Calculated properties

crystal  space group  functional  Tc (μ* = 0.10, no 4f moments) [K]  Tc (μ* = 0.16, no 4f moments) [K]
LiSr4Tm3Se8  R-3m, no. 166  r²SCAN  0.00  0.00